Simulation summary

- orthorhombic Ag1 Al2 in No. 59: r2SCAN maximum ρλ over the transport axes 10.9 ×10⁻¹⁶ Ω m²
- Na2TaNbO4 in P-6m2, temperature: 300: HSE06 isotropic average of κ$_l$ at 300 K in the absence of isotopic disorder (HSE06 Boltzmann transport calculation) 31.66 W/(m·K), Γ$_{4ph}$/Γ$_{total}$ of heat-carrying modes (300 K, BTE, HSE06) 7.6 %, κ-weighted median phonon MFP (HSE06, BTE, 300 K) 50.9 nm
- KRhP in P4/nmm: r2SCAN+rVV10 interstitial electron count per f.u. 0.04
- monoclinic Ca7 N9 Nb1 Si2 in No. 11, holes: r2SCAN + SOC thermoelectric power at 600 K and a carrier density of 1e+18 cm⁻³ 693 μV K⁻¹, thermoelectric power at 600 K and a carrier density of 1e+19 cm⁻³ 495 μV K⁻¹, thermoelectric power at 600 K and a carrier density of 1e+20 cm⁻³ 299 μV K⁻¹, thermoelectric power at 600 K and a carrier density of 1e+21 cm⁻³ 121 μV K⁻¹
- alpha-lanthanum sulfide: LDA longitudinal sound velocity 5.08 km/s, shear wave velocity 2.76 km/s, Debye temperature 319 K; vs experiment: Debye temperature = 317 K (α)
- monoclinic Ge5 Si11 in No. 8, Sb$_{Ge}$, 2a site at x = 0.87, y = 0, z = 0.06, growth conditions giving the lowest defect formation energy: r2SCAN with HSE06 band edges formation energy E$_f$ of the defect with charge +1 for a Fermi level at the top of the valence band 0.20 eV, formation energy E$_f$ of the defect with charge 0 for a Fermi level at the top of the valence band 1.22 eV
- rhombohedral Ga2 Se3 Te1 Tl2 in No. 160: r2SCAN+D3(BJ) lowest zone-centre optic mode frequency (negative when imaginary) 16.73 cm⁻¹
- lithium niobate-type zinc metagermanate, (11$\bar{2}$0)-plane biaxial strain: -2.4%: PET-OMat-S (machine-learned potential) average volume per atom 9.6 Å^3/atom
- tetragonal Fe3 Ga1 Pd12 in No. 123: r2SCAN (remark: metallic, and in good metals electrons carry most of the heat) K/G 2.82, longitudinal speed of sound 5.00 km/s, transverse elastic wave velocity v$_t$ 2.45 km/s, mean sound velocity v$_m$ 2.75 km/s, Debye temperature 337 K, κ$_{ph}$,min 0.93 W/(m·K)
- SnF$_3$(100) (Fm$\bar{3}$m) grown on AlSb(100) (F$\bar{4}$3m): r2SCAN+rVV10 with HSE06 band edges valence band offset ΔE$_v$ (positive if lower in the substrate) -2.85 eV, conduction band offset ΔE$_c$ (positive if lower in the substrate) -0.43 eV
- K4Y3UTe8 in R-3m: r2SCAN+rVV10 E$_{hull}$ 2 meV/atom, E$_{coh}$ per atom 4.23 eV atom⁻¹, D$_{calc}$ 4.92 g cm⁻³, formation energy with SOC -1.544 eV atom⁻¹
- monoclinic Ag1 Cr1 P2 Se6 in No. 5: r2SCAN+rVV10 V$_{zz}$(P) -0.117 ×10²¹ V/m², EFG asymmetry (P) 0.98
- rhombohedral thallium(I) oxide in No. 166: r2SCAN+rVV10 energy spacing of the two uppermost valence bands 0.75 eV
- hexagonal Be3 F9 K1 Zn1 in No. 188: r2SCAN frequency of the most intense Raman mode 426 cm⁻¹, percentage of the total Raman spectral area in the strongest line 24, Raman efficiency (strongest line) 2.7 ×10⁻⁹ per cm per sr, summed Raman efficiency ΣS_i (all peaks) 11 ×10⁻⁹ per cm per sr, average high-frequency dielectric constant ε$_∞$ 1.86
- monoclinic In7 Te4 Tl1 in No. 8: PBEsol mean In–neighbor distance (6 nearest neighbors) 3.133 Å, mean Tl–neighbor distance (6 nearest neighbors) 3.218 Å
- AlSe in P63/mmc, electrons: r2SCAN + SOC thermoelectric power at 600 K and a carrier density of 1e+18 cm⁻³ -622 μV K⁻¹, thermoelectric power at 600 K and a carrier density of 1e+19 cm⁻³ -424 μV K⁻¹, thermoelectric power at 600 K and a carrier density of 1e+20 cm⁻³ -234 μV K⁻¹, thermoelectric power at 600 K and a carrier density of 1e+21 cm⁻³ -82 μV K⁻¹
- hexagonal Sb2 Ti6 Zn1 in No. 189: r2SCAN V$_{zz}$(Zn) -2.98 ×10²¹ V/m², EFG asymmetry (Zn) 0.00, absolute value of the nuclear quadrupole coupling constant of zinc 8.80 MHz, highest pure quadrupole resonance frequency of zinc 2.64 MHz, V$_{zz}$(Sb) 6.84 ×10²¹ V/m², EFG asymmetry (Sb) 0.00
- alpha-yttrium fluorosulfide in No. 129, S$_{i}$: r2SCAN with HSE06 band edges (remark: further charges may be stable) transition level (+4/+3) above E$_v$ 0.05 eV, transition level (+4/+3) below E$_c$ 2.23 eV, triple donor level (+3/+2) above E$_v$ 0.26 eV, triple donor level (+3/+2) below E$_c$ 2.02 eV, double donor level (+2/+1) above E$_v$ 0.59 eV, double donor level (+2/+1) below E$_c$ 1.69 eV
- orthorhombic Fe1 Pt5 (001) in No. 65, terminated by FePt$_2$ over 3 Pt: r2SCAN work function φ 5.25 eV
- rhombohedral tantalum disulfide in No. 166, external pressure of 2 GPa: MGGAC power reflection coefficient at 589 nm 37.96 %, optical constant n at 589 nm 2.063, extinction coefficient k at 589 nm 1.980, optical constant n at 193 nm 2.810, extinction coefficient k at 193 nm 1.627
- triclinic C$_{10}$H$_{20}$CdN$_{10}$O$_{10}$ in No. 2: r2SCAN+rVV10 density of states effective mass for electrons 11 m_e, N$_c$ at 300 K 9.1e+20 per cm³, energy separation between the two lowest conduction bands 0.17 eV, hole eff. mass 48 m_e, m*$_{DOS}$,h 18 m_e, effective DOS N$_v$ (T = 300 K) 1.9e+21 per cm³
- trigonal Al3 Cl12 Dy1 in No. 151, O$_{Cl}$, 6c site (0.28, 0.13, 0.38): r2SCAN+rVV10 with HSE06 band edges emission FWHM at 300 K for electron capture in charge state 0 0.66 eV
- CuGa2Te4 in Aem2: MACE-MPA-0 (machine-learned potential) isotropic shear modulus μ (Hill approximation) 13.76 GPa, E$_{VRH}$ 35.41 GPa, maximum phonon frequency at Γ (simulation cell) 195.2 cm⁻¹, energy relative to the ordered I$\bar{4}$2m structure -3.174 meV/atom, Poisson's ratio (Voigt–Reuss–Hill average) 0.287, polycrystalline longitudinal sound velocity 2.877 km/s
- weberite-type Sm$_3$TaO$_7$ in No. 20, evaluated at temperature T = 600 K: r2SCAN a-axis phonon thermal conductivity κ$_{ph}$ 1.5 W/(m·K), κ$_{lat}$ (b axis) 1.6 W/(m·K), lattice thermal conductivity κ$_l$ in the c direction 2.4 W/(m·K)
- monoclinic Al2 As3 In1 in No. 8, Cm ordered phase: MACE-MPA-0+D3(BJ) (machine-learned potential) formation energy -0.33 eV atom⁻¹
- FePt12Al3 in P4/mmm: r2SCAN V$_{zz}$(Fe) -0.77 ×10²¹ V/m², EFG asymmetry (Fe) 0.27
- monoclinic Cd1 I1 Sb1 in No. 11: PET-OMAD-S+D3(BJ) (machine-learned potential) (remark: doubtful) lowest zone-centre optic mode frequency (negative when imaginary) 13.34 cm⁻¹
- monoclinic Al3 C3 Mo2 Ti4 in No. 15: r2SCAN V$_{zz}$(Mo) 2.00 ×10²¹ V/m², EFG asymmetry (Mo) 0.39, absolute value of the nuclear quadrupole coupling constant of molybdenum 1.06 MHz, highest pure quadrupole resonance frequency of molybdenum 0.310 MHz
- ferroelectric orthorhombic hafnium oxide, Rh$_{Hf}$: r2SCAN with HSE06 band edges (remark: further charges may be stable) double donor level (+2/+1) above E$_v$ 0.67 eV, double donor level (+2/+1) below E$_c$ 5.41 eV, donor level (+1/0) above E$_v$ 1.26 eV, donor level (+1/0) below E$_c$ 4.82 eV, acceptor level (0/-1) above E$_v$ 2.04 eV, acceptor level (0/-1) below E$_c$ 4.05 eV
- triclinic Ag1 In1 Mg1 S1 Se2 in No. 1, ordering with P1 symmetry, 50% of pairs unlike: MACE-MPA-0 (machine-learned potential) average volume per atom 27.1 Å^3/atom
- tetragonal Cu2 Nd1 Si2 in No. 139: r2SCAN interband contribution to ε$_2$ at 0.5 eV 14, interband contribution to ε$_2$ at 0.75 eV 14, interband contribution to ε$_2$ at 1 eV 12, interband contribution to ε$_2$ at 1.25 eV 15, interband contribution to ε$_2$ at 1.5 eV 20, interband contribution to ε$_2$ at 2 eV 19
- tetragonal C1 N4 Ti5 in No. 87, dilute solid solution of copper: r2SCAN Cu solution enthalpy 2.56 eV, dissolution energy of copper at saturation 2.56 eV, ΔV$_{rel}$(Cu) 0.9 Å³, heat of solution at saturation minus that from the element 0.00 eV